DFT results

Task: estimate the r2SCAN result for Hf7B6C3 [Cmmm].
Answer: colour parameter L* 75, a* 0.00, CIELAB b* 2 and metric chroma C*ab 2

Q: What does r2SCAN give for Hf2ZrNi9 [P4/mmm]?
A: The colour parameter L* is 84, the a* is -4, the CIELAB b* is 4 and the metric chroma C*ab is 6.

Q: What does r2SCAN give for Y3Ru2Zn3 intermetallic [Cmcm]?
A: The colour parameter L* is 81, the a* is -1, the CIELAB b* is 1 and the metric chroma C*ab is 1.

Q: What does r2SCAN give for Ca2ZnGe3 (calcium zinc germanide) [Pmm2]?
A: The colour parameter L* is 69, the a* is -2, the CIELAB b* is -11 and the metric chroma C*ab is 11.

Q: What does r2SCAN give for Y3PtAgAuIn3 [P-6]?
A: The colour parameter L* is 78, the a* is 4, the CIELAB b* is 7 and the metric chroma C*ab is 8.

Q: What does r²SCAN+rVV10 give for Sn4As3Se [C2/m]?
A: The colour parameter L* is 87, the a* is -3, the CIELAB b* is 0.00 and the metric chroma C*ab is 3.

Q: What does r2SCAN give for Cu7GaSi2 (copper gallium silicide) [I4/mmm]?
A: The colour parameter L* is 92, the a* is -8, the CIELAB b* is 45 and the metric chroma C*ab is 46.

Task: estimate the r2SCAN result for ScRhGe [P4/nmm].
Answer: colour parameter L* 76, a* -5, CIELAB b* 2 and metric chroma C*ab 5

Task: estimate the r2SCAN result for Zr6CoBi2 intermetallic [P-62m].
Answer: colour parameter L* 76, a* 1, CIELAB b* 5 and metric chroma C*ab 5

Q: What does r2SCAN give for Ba2CuIn7 intermetallic [P-4m2]?
A: The colour parameter L* is 80, the a* is 2, the CIELAB b* is -3 and the metric chroma C*ab is 4.

Q: What does r2SCAN give for Sr2Au3Al intermetallic [Fmmm]?
A: The colour parameter L* is 81, the a* is -2, the CIELAB b* is 0.00 and the metric chroma C*ab is 2.

Task: estimate the r2SCAN result for ScZrCoRu intermetallic [F-43m].
Answer: colour parameter L* 77, a* -1, CIELAB b* 2 and metric chroma C*ab 3

Q: What does r2SCAN give for BaPt2Ga2 [Fddd]?
A: The colour parameter L* is 73, the a* is 3, the CIELAB b* is 3 and the metric chroma C*ab is 4.

Task: estimate the r2SCAN result for ScMn2Sn2 intermetallic [I4/mmm].
Answer: colour parameter L* 75, a* 0.00, CIELAB b* 3 and metric chroma C*ab 3

Task: estimate the r2SCAN result for PdAuSn2 [P-3m1].
Answer: colour parameter L* 89, a* -3, CIELAB b* 6 and metric chroma C*ab 6

Task: estimate the r2SCAN result for Sr4InSn3 intermetallic [Pmm2].
Answer: colour parameter L* 74, a* -3, CIELAB b* 1 and metric chroma C*ab 3

Q: What does r2SCAN give for La3CoGa intermetallic [C2/m]?
A: The colour parameter L* is 80, the a* is 0.00, the CIELAB b* is 0.00 and the metric chroma C*ab is 0.00.

Q: What does r2SCAN give for Tb2Mn3Cu9P7 (terbium manganese copper phosphide) [P-6]?
A: The colour parameter L* is 76, the a* is -1, the CIELAB b* is 3 and the metric chroma C*ab is 3.

Q: What does r2SCAN give for Y2ScAuN (yttrium scandium gold nitride) [P4/mmm]?
A: The colour parameter L* is 72, the a* is -8, the CIELAB b* is 8 and the metric chroma C*ab is 11.

Q: What does r2SCAN give for Mn4AlSiC2 [P-6m2]?
A: The colour parameter L* is 78, the a* is 1, the CIELAB b* is 4 and the metric chroma C*ab is 4.

Q: What does r²SCAN+rVV10 give for PdAsTe4 [P2/m]?
A: The colour parameter L* is 80, the a* is 2, the CIELAB b* is 0.00 and the metric chroma C*ab is 2.

Q: What does r2SCAN give for inverse perovskite Tb3InN?
A: The colour parameter L* is 80, the a* is 2, the CIELAB b* is 6 and the metric chroma C*ab is 6.

Task: estimate the r2SCAN result for LaAgZn3 intermetallic [Cmcm].
Answer: colour parameter L* 82, a* -4, CIELAB b* 5 and metric chroma C*ab 6

Q: What does r2SCAN give for Heusler LuNi2Sn?
A: The colour parameter L* is 76, the a* is 6, the CIELAB b* is 12 and the metric chroma C*ab is 13.